Computed values

InxGa1−xSe (x = 0.896) (space group #194), random mixed crystal by r²SCAN+rVV10 -> ⟨dNN(In–In)⟩ 2.78 Å, average first-neighbour In–Ga interatomic distance 2.63 Å, average first-neighbour In–Se interatomic distance 2.64 Å, average first-neighbour Ga–Se interatomic distance 2.47 Å